DFT results

r2SCAN+rVV10 run on ClI2Rb3 (space group Cmcm) finished: cell volume V (24 atoms) = 1052 Å³
PET-MAD-S 1.6 (machine-learned potential) run on N6Nb5 (space group P63/mcm) finished: cell volume V = 245.2 Å³, number of formula units Z = 2, volume per atom = 11.14 Å³
DFT-r2SCAN run on Ga3Ni2Sr2 (space group C2/m) finished: cell volume V (14 atoms) = 281.7 Å³
rev-vdW-DF2 run on CuInO5Sc2 (space group P3m1) finished: cell volume V (Z = 1) = 111.8 Å³
r2SCAN+D3(BJ) run on HgILaO6 (space group P312) finished: cell volume V (9 atoms) = 133.5 Å³, volume per atom = 14.83 Å³
r2SCAN+rVV10 run on ZrPdPt (space group I4mm) finished: cell volume V (6 atoms) = 103.0 Å³
rigid-ion Morse (force field) run on Cu2O (space group Pn-3m) finished: cell volume V (6 atoms) = 77.87 Å³
SOGGA run on CoNiPd2 (space group P-6m2) finished: cell volume V = 100.9 Å³, number of formula units Z = 2